DFT results

Compound; Space group; Method; Calculated Eg^dir [eV]
PbReO4I; Pmn21; HSE; 2.98